r²SCAN + spin-orbit coupling gives MgFe<sub>3</sub>Ru<sub>3</sub>P<sub>4</sub> (space group P-6m2) a magnetic anisotropy constant K of 0.94 MJ/m³ and a magnetocrystalline anisotropy energy of 0.28 meV per magnetic atom.
r²SCAN + spin-orbit coupling predicts that CaMn2C2 (space group Fddd) has a magnetic anisotropy constant K of 0.22 MJ/m³ and a magnetocrystalline anisotropy energy of 0.043 meV per magnetic atom.
r²SCAN + spin-orbit coupling gives Cr<sub>2</sub>IrPt (space group Pmm2) a magnetic anisotropy constant K of 9.59 MJ/m³ and a magnetocrystalline anisotropy energy of 1.7 meV per magnetic atom.
r²SCAN + spin-orbit coupling gives FeIr3 (space group Pm-3m) a magnetic anisotropy constant K of -23.4 MJ/m³ and a magnetocrystalline anisotropy energy of -8.0 meV per magnetic atom.
r²SCAN + spin-orbit coupling gives La<sub>3</sub>Al<sub>2</sub>VO<sub>9</sub> (space group C2/m) a magnetic anisotropy constant K of 0.0010 MJ/m³.
r²SCAN + spin-orbit coupling predicts that MgCo8 (space group I4/mmm) has a magnetic anisotropy constant K of 0.088 MJ/m³, a magnetocrystalline anisotropy energy of 0.0070 meV per magnetic atom, an anisotropy field of 0.14 T, a dimensionless magnetic hardness (κ) of 0.21, an upper bound on (BH)_max of 160 kJ/m³ and a spin-only magnetisation of 1.59 T.
r²SCAN + spin-orbit coupling predicts that FePdPtAg (space group P4mm) has a magnetic anisotropy constant K of -6.06 MJ/m³, a magnetocrystalline anisotropy energy of -2.3 meV per magnetic atom and a spin-only magnetisation of 0.76 T.
r²SCAN + spin-orbit coupling gives MnFeB (space group Cmcm) a magnetic anisotropy constant K of 0.33 MJ/m³, a magnetocrystalline anisotropy energy of 0.029 meV per magnetic atom, an anisotropy field of 0.44 T, a dimensionless magnetic hardness (κ) of 0.34, an upper bound on (BH)_max of 511 kJ/m³ and a spin-only magnetisation of 1.90 T.